DFT results

Formula & Symmetry & Theory & Result \\
\hline
Al$_{5}$AsTe$_{4}$ & Immm & r2SCAN & unit cell volume 470.0 Å³; number of atoms in the cell 20 \\
NaLaHf$_{2}$Se$_{6}$ & Amm2 & MACE-MPA-0 (machine-learned potential) & unit cell volume (20 atoms) 565.1 Å³ \\
LiMgAsO4 & I-4 & HSE06 & unit cell volume (Z = 2) 184.6 Å³ \\
CuVF8 & P-1 & r²SCAN+U & unit cell volume 265.2 Å³; number of formula units Z 2 \\
GaSc$_{2}$Al$_{3}$N$_{6}$ & P3m1 & LDA & unit cell volume 110.8 Å³; number of atoms in the cell 12 \\
Al$_{2}$S$_{3}$ & R-3c & CHGNet 0.3.0 (machine-learned potential) & unit cell volume (hexagonal axes) 522.0 Å³; number of formula units Z 6 \\
HfGeO$_{4}$ & Cmmm & LDA & unit cell volume 128.3 Å³; number of formula units Z 2 \\
MgYPd$_{5}$As$_{2}$ & P4/mmm & PBEsol & unit cell volume 149.3 Å³; number of atoms in the cell 9 \\